Simulation summary

## c-BP
GFN1-xTB (tight binding) results
conventional cell volume: 95.74 Å³
number of atoms in the cell: 8
volume per atom: 11.97 Å³

## Li2InGa (No. 216)
r2SCAN results
volume of the conventional unit cell: 276.8 Å³
number of formula units Z: 4